{"compound": "FeCo2AlC", "space_group": "#123", "method": "r2SCAN meta-GGA", "remark": "other calculations of this phase find no net moment", "magnetic moment per formula unit [μB]": 3.95}
{"compound": "SrBeSbH", "space_group": "#156", "method": "r2SCAN+rVV10", "magnetic moment [μB/formula unit]": 0.00}
{"compound": "β-vanadium pentoxide", "method": "r2SCAN+rVV10", "total spin moment [μB per formula unit]": 0.00}
{"compound": "Ti6InGaN2", "space_group": "Fm-3m", "method": "r2SCAN meta-GGA", "total spin moment per formula unit [μB]": 0.00}
{"compound": "Ta3Se2", "space_group": "#139", "method": "r2SCAN+rVV10", "total spin moment [μB/formula unit]": 0.00}
{"compound": "ScIn2Te4", "space_group": "R-3m", "method": "r2SCAN+rVV10", "total spin moment [μB per formula unit]": 0.00}
{"compound": "V2SSe3", "space_group": "#164", "method": "r2SCAN meta-GGA", "remark": "another spin order may be lower", "M_tot per f.u. [μB]": 1.89}
{"compound": "Mn2Co3Si", "space_group": "P63/mmc", "method": "HSE06 hybrid DFT", "net moment [μB/formula unit]": 13.26}
{"compound": "Co2Pt4Ni3", "space_group": "#12", "method": "GGA-PBEsol", "total spin moment [μB/formula unit]": 7.03}
{"compound": "Ti3VO8", "space_group": "#12", "method": "r2SCAN meta-GGA", "remark": "another spin order may be lower", "net magnetic moment [μB per formula unit]": 1.00}
{"compound": "LuMoO4", "space_group": "I41/amd", "method": "PBEsol+U", "remark": "another spin order may be lower", "net moment per formula unit [μB]": 0.94}
{"compound": "indium arsenide (InAs)", "space_group": "#129", "method": "GGA-PBE", "magnetic moment [μB/formula unit]": 0.00}
{"compound": "Rb2Sc6Te9", "space_group": "#189", "method": "r2SCAN+rVV10", "total spin moment [μB per formula unit]": 0.00}
{"compound": "Ba4Ce2In2O11", "space_group": "#6", "method": "r2SCAN meta-GGA", "total magnetic moment [μB per formula unit]": 0.00}
{"compound": "AlZr3Ge2Te3", "space_group": "#25", "method": "r2SCAN+rVV10", "magnetic moment per formula unit [μB]": 0.00}
{"compound": "Si2BP", "space_group": "I-42d", "method": "r2SCAN+rVV10", "total magnetic moment per formula unit [μB]": 0.00}